formula	symmetry	functional	result
tetragonal ordered Sc0.5Al0.5N	P4/nmm	DFT-PBEsol	absolute entropy at 298.15 K 28.68 J/(mol K)
orthorhombic IrHfSc2	Cmcm	DFT-r2SCAN	energy above the convex hull 109 meV per atom; E_coh per atom 5.96 eV per atom; density of states at the Fermi level 0.79 per eV per atom; unrenormalised electronic heat capacity coefficient 7.48 mJ/(mol K²); ρ_calc 9.12 g/cm3; ΔE_f with SOC -0.571 eV per atom
VMnRu2	P4/mmm	DFT-r2SCAN	energy above the convex hull 0.0 meV per atom; E_coh per atom 5.41 eV per atom; density of states at the Fermi level 0.60 per eV per atom; unrenormalised electronic heat capacity coefficient 5.64 mJ/(mol K²); ρ_calc 9.43 g/cm3
orthorhombic ordered BaTe0.8Se0.2	Immm	r2SCAN+rVV10	isochoric molar heat capacity at 50 K 31.2 J/(mol K); isochoric molar heat capacity at 100 K 43.8 J/(mol K); isochoric molar heat capacity at 200 K 48.2 J/(mol K); isochoric molar heat capacity at 298 K 49.2 J/(mol K); isochoric molar heat capacity at 600 K 49.8 J/(mol K); isochoric molar heat capacity at 1000 K 49.8 J/(mol K)
tetragonal AlCuGeTe4	I-4	r2SCAN+rVV10	vib. entropy (50 K) 46.9 J/(mol K); vib. entropy (100 K) 114.8 J/(mol K); vib. entropy (200 K) 212.8 J/(mol K); vib. entropy (298 K) 277.2 J/(mol K); vib. entropy (600 K) 396.2 J/(mol K); vib. entropy (1000 K) 484.4 J/(mol K)
tetragonal FeCuSr2O6	P4/mmm	r2SCAN+U	energy above the convex hull 62 meV per atom; density of states at the Fermi level 0.38 per eV per atom; unrenormalised electronic heat capacity coefficient 8.8 mJ/(mol K²); ρ_calc 5.75 g/cm3
cubic In8Au3Ag	Pm-3m	DFT-r2SCAN	mean linear thermal expansivity at 300 K 20.55 ppm/K; macroscopic Grüneisen parameter at 300 K 2.264; heat capacity C_p at 300 K 309.0 J/(mol K); absolute entropy at 298.15 K 565.3 J/(mol K)
orthorhombic Ag2PdCa5	Pbam	DFT-r2SCAN	energy above the convex hull 35 meV per atom; E_coh per atom 2.87 eV per atom; density of states at the Fermi level 0.55 per eV per atom; unrenormalised electronic heat capacity coefficient 10.48 mJ/(mol K²); ρ_calc 3.76 g/cm3
trigonal Bi2Te	P-3m1	r2SCAN+rVV10	isochoric molar heat capacity at 50 K 49.8 J/(mol K); isochoric molar heat capacity at 100 K 66.6 J/(mol K); isochoric molar heat capacity at 200 K 72.6 J/(mol K); isochoric molar heat capacity at 298 K 73.8 J/(mol K); isochoric molar heat capacity at 600 K 74.7 J/(mol K); isochoric molar heat capacity at 1000 K 74.7 J/(mol K)
orthorhombic Mo2NbW6Ta3	Immm	PBEsol+DMFT	Sommerfeld coefficient γ 14.10 mJ/(mol K²)
cubic Ti4N	Pm-3m	PET-OMAD-S (machine-learned potential)	lowest q = 0 optical phonon frequency ν_opt (minus sign if imaginary) 201.0 cm⁻¹; mean linear thermal expansivity at 300 K 4.258 ppm/K; macroscopic Grüneisen parameter at 300 K 0.779; heat capacity C_p at 300 K 105.35 J/(mol K); absolute entropy at 298.15 K 118.60 J/(mol K)
SrZn	Pm-3m	DFT-r2SCAN	energy above the convex hull 39 meV per atom; E_coh per atom 1.80 eV per atom; density of states at the Fermi level 0.66 per eV per atom; unrenormalised electronic heat capacity coefficient 3.10 mJ/(mol K²); ρ_calc 4.34 g/cm3
tetragonal In2CuPS2	I-4m2	DFT-r2SCAN	isochoric molar heat capacity at 50 K 46.8 J/(mol K); isochoric molar heat capacity at 100 K 85.2 J/(mol K); isochoric molar heat capacity at 200 K 124.2 J/(mol K); isochoric molar heat capacity at 298 K 136.8 J/(mol K); isochoric molar heat capacity at 600 K 146.4 J/(mol K); isochoric molar heat capacity at 1000 K 148.2 J/(mol K)
tetragonal Al9Ni2La	I41/amd	DFT-r2SCAN	energy above the convex hull 29 meV per atom; E_coh per atom 4.21 eV per atom; density of states at the Fermi level 0.41 per eV per atom; unrenormalised electronic heat capacity coefficient 11.8 mJ/(mol K²); ρ_calc 4.28 g/cm3
tetragonal Sc4SiSe3	I4/mmm	DFT-r2SCAN	energy above the convex hull 3 meV per atom; E_coh per atom 5.17 eV per atom; density of states at the Fermi level 0.41 per eV per atom; unrenormalised electronic heat capacity coefficient 7.76 mJ/(mol K²); ρ_calc 4.52 g/cm3
orthorhombic Co3Ni6S8	Imm2	DFT-r2SCAN	energy above the convex hull 22 meV per atom; E_coh per atom 4.32 eV per atom; density of states at the Fermi level 0.63 per eV per atom; unrenormalised electronic heat capacity coefficient 25.2 mJ/(mol K²); ρ_calc 5.30 g/cm3
triclinic SnAu4Sb	P1	DFT-r2SCAN	energy above the convex hull 49 meV per atom; E_coh per atom 3.26 eV per atom; density of states at the Fermi level 0.35 per eV per atom; unrenormalised electronic heat capacity coefficient 4.98 mJ/(mol K²); ρ_calc 12.75 g/cm3; ΔE_f with SOC -0.007 eV per atom
triclinic VCsSSe2	P-1	PBEsol+DMFT	Sommerfeld coefficient γ 25.270 mJ/(mol K²)
Sc2MgAu4Zn	R-3m	DFT-r2SCAN	energy above the convex hull 24 meV per atom; E_coh per atom 3.82 eV per atom; density of states at the Fermi level 0.46 per eV per atom; unrenormalised electronic heat capacity coefficient 8.72 mJ/(mol K²); ρ_calc 11.25 g/cm3; ΔE_f with SOC -0.729 eV per atom
rhombohedral RhNiF6	R-3	r2SCAN+U	isochoric molar heat capacity at 50 K 24.8 J/(mol K); isochoric molar heat capacity at 100 K 72.0 J/(mol K); isochoric molar heat capacity at 200 K 133.6 J/(mol K); isochoric molar heat capacity at 298 K 162.4 J/(mol K); isochoric molar heat capacity at 600 K 188.8 J/(mol K); isochoric molar heat capacity at 1000 K 195.2 J/(mol K)
orthorhombic ordered Hf0.75Zr0.25Bi	Pmmn	r2SCAN+rVV10	energy above the convex hull 50 meV per atom; E_coh per atom 4.82 eV per atom; density of states at the Fermi level 0.58 per eV per atom; unrenormalised electronic heat capacity coefficient 2.72 mJ/(mol K²); ρ_calc 11.83 g/cm3; ΔE_f with SOC -0.288 eV per atom
NiSn with 1/10 of the Ni sublattice occupied by Cu	-	DFT-r2SCAN	relative volume change upon formation from the pure elements -10.2 %; enthalpy of formation -0.251 eV/atom; energy with respect to the most stable combination of other phases -0.00027 eV/atom
Sc8CAs3Se3	R-3m	DFT-r2SCAN	energy above the convex hull 59 meV per atom; E_coh per atom 5.21 eV per atom; density of states at the Fermi level 0.66 per eV per atom; unrenormalised electronic heat capacity coefficient 23.2 mJ/(mol K²); ρ_calc 4.42 g/cm3
hexagonal RuMgLa	P-62m	DFT-r2SCAN	energy above the convex hull 80 meV per atom; E_coh per atom 4.14 eV per atom; density of states at the Fermi level 0.68 per eV per atom; unrenormalised electronic heat capacity coefficient 4.77 mJ/(mol K²); ρ_calc 6.65 g/cm3
tetragonal AlZr4Ge	I422	DFT-r2SCAN	energy above the convex hull 3 meV per atom; E_coh per atom 5.64 eV per atom; density of states at the Fermi level 0.75 per eV per atom; unrenormalised electronic heat capacity coefficient 10.56 mJ/(mol K²); ρ_calc 6.28 g/cm3
tetragonal PtTi2W	P4/mmm	PET-OMAD-S (machine-learned potential)	lowest q = 0 optical phonon frequency ν_opt (minus sign if imaginary) 120.3 cm⁻¹; mean linear thermal expansivity at 300 K 8.772 ppm/K; macroscopic Grüneisen parameter at 300 K 1.980; heat capacity C_p at 300 K 95.04 J/(mol K); absolute entropy at 298.15 K 132.48 J/(mol K)
rhombohedral Nb3HfMg4N8	R-3m	DFT-r2SCAN	energy above the convex hull 85 meV per atom; E_coh per atom 5.74 eV per atom; density of states at the Fermi level 0.25 per eV per atom; unrenormalised electronic heat capacity coefficient 9.3 mJ/(mol K²); ρ_calc 6.52 g/cm3; ΔE_f with SOC -1.318 eV per atom
HfZrTiNiPd3As4	Pm	DFT-r2SCAN	energy above the convex hull 17 meV per atom; E_coh per atom 4.94 eV per atom; density of states at the Fermi level 0.11 per eV per atom; unrenormalised electronic heat capacity coefficient 2.8 mJ/(mol K²); ρ_calc 8.79 g/cm3; ΔE_f with SOC -0.830 eV per atom
cubic Ta4CN3	Pm-3m	DFT-r2SCAN	energy above the convex hull 284 meV per atom; E_coh per atom 7.63 eV per atom; density of states at the Fermi level 0.39 per eV per atom; unrenormalised electronic heat capacity coefficient 7.36 mJ/(mol K²); ρ_calc 15.04 g/cm3; ΔE_f with SOC -0.896 eV per atom
rhombohedral YInSc2N4	R-3m	PET-OMAD-S (machine-learned potential)	lowest q = 0 optical phonon frequency ν_opt (minus sign if imaginary) 101.2 cm⁻¹; mean linear thermal expansivity at 300 K 10.33 ppm/K; linear thermal expansion coefficient perpendicular to the c axis at 300 K 10.60 ppm/K; linear expansion coefficient α_∥c at 300 K 9.791 ppm/K; macroscopic Grüneisen parameter at 300 K 2.024; heat capacity C_p at 300 K 163.44 J/(mol K)
monoclinic AlAgCl5	C2/c	r2SCAN+rVV10	isochoric molar heat capacity at 50 K 65.8 J/(mol K); isochoric molar heat capacity at 100 K 109.2 J/(mol K); isochoric molar heat capacity at 200 K 144.9 J/(mol K); isochoric molar heat capacity at 298 K 158.9 J/(mol K); isochoric molar heat capacity at 600 K 170.1 J/(mol K); isochoric molar heat capacity at 1000 K 172.9 J/(mol K)
tetragonal NiZrSi	P4/nmm	PBEsol+DMFT	Sommerfeld coefficient γ 4.632 mJ/(mol K²)